| Formula | Space group | Functional | Result |
|---|---|---|---|
| MoW2Ru3Ni6 intermetallic | C2/m | GAM | volume of the unit cell (Z = 2) 304.8 Å³ |
| GeSi2O6 | C222 | SevenNet-l3i5 (machine-learned potential) | volume of the unit cell (18 atoms) 267.8 Å³ |
| Y2Ni3 intermetallic | Cmce | r2SCAN meta-GGA | volume of the unit cell (20 atoms) 346.0 Å³ |
| SiBO3 | R3 | r2SCAN meta-GGA | volume of the unit cell (hexagonal axes) 395.1 Å³; number of formula units Z 6; volume per atom 13.17 Å³ |
| lithium hexafluoroarsenate (LiAsF6) | R-3 | r2SCAN+U | volume of the unit cell (hexagonal axes) 276.7 Å³; number of atoms in the cell 24; volume per atom 11.53 Å³ |
| scandium gallium oxide (ScGaO3) | Cm | SevenNet-l3i5 (machine-learned potential) | volume of the unit cell 232.8 Å³; number of atoms in the cell 20; volume per atom 11.64 Å³ |
| Ga5InP3Sb3 | P3m1 | r2SCAN+SOC | volume of the unit cell 304.5 Å³; number of formula units Z 1 |
| W2Si3C5 | R3m | PET-OMAD-S (machine-learned potential) | volume of the unit cell (hexagonal axes) 337.4 Å³; number of formula units Z 3; volume per atom 11.25 Å³ |